Computed values

1. B5P3AsSb (space group R3m): MACE-MPA-0 (machine-learned potential) conventional cell volume (hexagonal axes) 403.4 Å³, number of atoms in the cell 30
2. AlGa2PAs2 (space group No. 8): PBEsol conventional cell volume 262.5 Å³, number of atoms in the cell 12
3. Cr3Se5 (space group No. 10): r²SCAN conventional cell volume 165.2 Å³, number of formula units Z 1
4. Li2Cu2O3 (space group Ama2): r²SCAN conventional cell volume 1076 Å³, number of formula units Z 16
5. SnPtSc (space group No. 216): mBEEF conventional cell volume (Z = 4) 257.0 Å³, volume per atom 21.42 Å³
6. chalcopyrite GaCuTe2: PBEsol conventional cell volume 428.1 Å³, number of atoms in the cell 16
7. Cu7Ru (space group No. 225): GFN1-xTB (tight binding) conventional cell volume (Z = 4) 443.9 Å³
8. V4S9Br4 (space group No. 129): r2SCAN+rVV10 conventional cell volume (Z = 2) 837.1 Å³